Computed values

| Compound | Symmetry | Case | Theory | Remark | Result |
|---|---|---|---|---|---|
| K2I3Cl | P-1 | - | PBEsol | - | direction-averaged optical dielectric constant 4.233; directionally averaged long-wavelength refractive index 2.058 |
| Th-Pd compound Th$_{2}$Pd | I4/mcm | - | r2SCAN | - | intraband plasma frequency Ω$_{p}$ 3.9 eV; root mean square electron velocity on the Fermi surface 0.40 ×10⁶ m/s; ω$_{log}$ 7.9 meV; λ-weighted rms phonon frequency √⟨ω²⟩ 8.9 meV; λ⟨ω²⟩ 52 meV²; phonon energy at which the cumulative electron-phonon coupling λ(ω) reaches half its total 8.1 meV |
| Pt-Cu compound Pt$_{5}$Cu$_{3}$ | Cmmm | - | r2SCAN | - | ρλ figure of merit along the worst transport axis 9.84 ×10⁻¹⁶ Ω m² |
| La$_{3}$AsS$_{2}$ | Immm | - | HSE06 | - | lowest optical phonon frequency at Γ (imaginary shown as negative) 92.36 cm-1 |
| Fe3RhIr | Cmcm | - | r2SCAN | - | average net Bader charge per Fe atom 0.52 e; average net Bader charge per Rh atom -0.53 e; average net Bader charge per Ir atom -1.03 e |
| Sr$_{2}$GaGe (strontium gallium germanide) | Amm2 | - | PET-MAD-S 1.6 (machine-learned potential) | - | lowest optical phonon frequency at Γ (imaginary shown as negative) 98.92 cm-1 |
| Ag-Zr-Sn compound AgZr$_{6}$Sn | P$\bar{6}$m2 | - | r2SCAN | - | ρ(300 K) 149 μΩ cm |
| Ta-Pd compound Ta$_{2}$Pd | P4/nmm | - | PBEsol | - | D(E) averaged from about 0.2 eV below to about 0.2 eV above E$_{F}$ 0.796 states/eV per atom; Hill-averaged shear modulus G$_{H}$ 75.77 GPa; Young's modulus (Voigt–Reuss–Hill average) 203.6 GPa; C$_{11}$ 283.7 GPa; C$_{12}$ 195.9 GPa; C$_{13}$ 175.1 GPa |
| Sc-Pt-Sn compound ScPtSn | P$\bar{6}$2c | - | r2SCAN | - | average net Bader charge per Sc atom 1.64 e; average net Bader charge per Pt atom -1.77 e; average net Bader charge per Sn atom 0.14 e |
| CoSc7Br12 | R-3 | holes | r²SCAN+SOC | The undoped crystal's own electrons and holes change the coefficient by 10 μV/K or more up to 10¹⁹ per cm³ at 300 K, up to 10²¹ at 600 K and up to 10²¹ at 900 K, and the second set's often at heavier doping and lower temperature too. Those values hang on the gap, and on giving electrons and holes the same relaxation time. r2SCAN usually makes a gap too narrow. HSE06 gives these bands a gap of 0.64 eV | thermoelectric power at 900 K and a carrier density of 1e+18 cm⁻³ 129 uV/K; thermoelectric power at 900 K and a carrier density of 1e+19 cm⁻³ 129 uV/K; thermoelectric power at 900 K and a carrier density of 1e+20 cm⁻³ 133 uV/K; thermoelectric power at 900 K and a carrier density of 1e+21 cm⁻³ 139 uV/K |
| Fe14CoAl | Cmmm | (110) surface | r2SCAN | - | surface energy σ 2.6 J m-2 |
| vacancy-ordered double perovskite Cs$_{2}$SnBr$_{6}$ | - | - | LDA | doubtful | direction-averaged optical dielectric constant 3.499; directionally averaged long-wavelength refractive index 1.871 |
| Ni$_{3}$TiSn$_{2}$(PO$_{4}$)$_{6}$ | R3 | - | r²SCAN+U | - | nearest-neighbour P–O distance 1.48 angstrom; nearest-neighbour Ti–O distance 1.84 angstrom; nearest-neighbour Ni–O distance 1.95 angstrom; nearest-neighbour Sn–O distance 2.07 angstrom |
| BaCaTe$_{4}$ (barium calcium telluride) | P4/nbm | (100)-oriented surface | r2SCAN | - | surface energy σ 0.4 J m-2 |
| CuICl | P$\bar{1}$ | - | r²SCAN+rVV10 | - | hole density-of-states effective mass 5.1 m₀; effective DOS N$_{v}$ (T = 300 K) 2.9e+20 per cm³; energy offset ΔE to the next same-spin valence band 0.02 eV |
| SrPd(PO$_{4}$)$_{2}$ | C2/c | evaluated at temperature T = 600 K | r2SCAN | - | median mean free path (MFP) of heat-conducting phonons 9.2 nm; median velocity of the phonons responsible for heat conduction 2.9 km s⁻¹; median τ$_{ph}$ (heat carriers) 3.0 ps |
| Sn$_{21}$Zn$_{8.6}$In$_{7.9}$O$_{62.5}$ glass | - | - | r²SCAN+rVV10 | a learned potential made the glass | mass density 6.42 g/cm3 |
| TiMoGaC (titanium molybdenum gallium carbide) | P6$_{3}$mc | - | r2SCAN | - | V/N 13 Å³/atom |
| Cu$_{5}$Si (copper silicide) | P$\bar{6}$2m | - | r2SCAN | - | net magnetic moment μ 0.0 μB per atom |
| BaLaAgS$_{3}$ (barium lanthanum silver sulfide) | C2/m | - | r²SCAN+rVV10 | - | hydrostatic pressure coefficient of the energy gap -50.6 meV/GPa; calculated ∂E$_{g}$/∂(ln V) 2.85 eV; calculated rate of change of the minimum vertical gap with the natural logarithm of volume 2.81 eV; bulk modulus 56.2 GPa |
| Ag$_{5}$SnSe$_{5}$ (silver tin selenide) | C2/m | - | r2SCAN | - | total DOS at the Fermi energy calculated with SOC 0.40 per eV per atom |
| Ca2AgFeO3Se | P4/nmm | - | r²SCAN and PBEsol+U | has imaginary modes | optical permittivity ε$_{opt}$ 6.96; optical refractive index 2.64; birefringence 0.103; reflectance in the transparent region below the gap 0.203; electronic dipole polarizability 19.1 Å³ per formula unit; wavenumber of the highest-lying longitudinal polar phonon 744 cm-1 |
| Y$_{2}$AlSi$_{2}$ (yttrium aluminum silicide) | Immm | elements: metals | PBEsol | - | lowest E$_{f}$ (antisite pair) 1.10 eV |
| Ag$_{2}$CdSnTe$_{4}$ (silver cadmium tin telluride) | I$\bar{4}$ | temperature: 300, bands: hse06, carriers: holes, doping: 19 | strained cells' stresses (r²SCAN) | - | longitudinal elastic constant c$_{l}$ (input to AMSET) 59 GPa |